Computed values

* InGa₂As₃ in Cc, calculated at 600 K: r2SCAN+rVV10 median MFP of heat-carrying phonons 110 nm, thermal-conductivity-weighted median phonon group velocity 2.5 km s⁻¹, median relaxation time τ of the heat carriers 48 ps
* Al₅As₃S₃ in Pmm2, calculated at 300 K: r2SCAN meta-GGA median MFP of heat-carrying phonons 210 nm, thermal-conductivity-weighted median phonon group velocity 2.8 km s⁻¹, median relaxation time τ of the heat carriers 62 ps
* BaAlF5 in P212121, at 300 K: r2SCAN meta-GGA median MFP of heat-carrying phonons 12 nm, thermal-conductivity-weighted median phonon group velocity 2.2 km s⁻¹, median relaxation time τ of the heat carriers 4.4 ps
* CuGa₂AsSe₂ in I4̄m2, calculated at 300 K: r2SCAN meta-GGA median MFP of heat-carrying phonons 130 nm, thermal-conductivity-weighted median phonon group velocity 2.3 km s⁻¹, median relaxation time τ of the heat carriers 41 ps
* AgInSnSe₄ in I4̄, calculated at 300 K: r2SCAN+rVV10 median MFP of heat-carrying phonons 65 nm, thermal-conductivity-weighted median phonon group velocity 1.6 km s⁻¹, median relaxation time τ of the heat carriers 34 ps
* Ba₄SiP₄ in P4̄3n, calculated at 300 K: r2SCAN+rVV10 median MFP of heat-carrying phonons 98 nm, thermal-conductivity-weighted median phonon group velocity 2.1 km s⁻¹, median relaxation time τ of the heat carriers 42 ps
* Mn₂CrSe₆ in C2/m, calculated at 600 K: r2SCAN+rVV10 median MFP of heat-carrying phonons 26 nm, thermal-conductivity-weighted median phonon group velocity 2.2 km s⁻¹, median relaxation time τ of the heat carriers 9.9 ps
* La3MnGaSe7 in P63, at 600 K: r2SCAN+rVV10 median MFP of heat-carrying phonons 16 nm, thermal-conductivity-weighted median phonon group velocity 2.0 km s⁻¹, median relaxation time τ of the heat carriers 6.4 ps